First-principles data

D022 TaAl3 (space group I4/mmm) by rev-vdW-DF2 => cell volume (Z = 2) 126.4 Å³
ordered Ga0.75Al0.25P0.25As0.75 (space group Pmm2) by PBEsol => volume of the unit cell 176.5 Å³, number of atoms in the cell 8, volume per atom 22.06 Å³
ordered Mg0.4Cd0.2Zn0.4S (space group R3m) by HSE06 => cell volume V (hexagonal axes) 663.4 Å³, number of atoms in the cell 30
CuRhS4 (space group P2_1/c) by r2SCAN => cell volume V (12 atoms) 190.6 Å³, volume per atom 15.88 Å³
K2CrI6O18 (space group P-1) by PBE+U => cell volume 439.8 Å³, number of formula units Z 1
TiMoN (space group Cmmm) by PBE => cell volume (Z = 4) 148.2 Å³, volume per atom 12.35 Å³
orthorhombic SrZrO3 (space group Pnma) by rigid-ion Morse (force field) => conventional cell volume (20 atoms) 280.5 Å³
InGa2BP4 (space group P1) by HSE06 => volume of the unit cell 308.1 Å³, number of formula units Z 2
ordered Mg0.5Zn0.5O (space group R-3m) by PET-OMat-S (machine-learned potential) => unit-cell volume (hexagonal axes) 119.1 Å³, number of atoms in the cell 12, volume per atom 9.929 Å³
GdFe6Ga2Al4 (space group Immm) by PBE+U => cell volume 369.2 Å³, number of atoms in the cell 26
Zr3Nb5Si8 (space group Pm) by WC => unit-cell volume (16 atoms) 256.6 Å³, volume per atom 16.04 Å³
Na2TcI6 (space group P-31m) by r2SCAN+rVV10 => unit cell volume (Z = 1) 316.2 Å³